Simulation summary

Task: estimate the DFT-PBEsol result for Sr2AgZn (space group Amm2).
Answer: cell volume (8 atoms) 242.3 Å³